First-principles data

rhombohedral VGaF6 [#148] | DFT (PBEsol) | volume 12.2 Å³/atom
Ba7SiN6 [Pbcn] | AMSET (on r²SCAN's bands) | mobility of electrons in the photodiode 41.7 cm²/(V s) | mobility of holes in the photodiode 3.4 cm²/(V s)
monoclinic TiV2CrN4 [#10] | SOGGA | density of states within about 0.4 eV of the Fermi level 0.681 states/eV per atom | spin polarisation near the Fermi level 21.04 % | largest spin moment on one atom 1.992 μB
rhombohedral Sr2IBr3 [#166] | r²SCAN+rVV10 | nearest neighbours (Sr–Br) 3.05 Å | nearest neighbours (Sr–I) 3.27 Å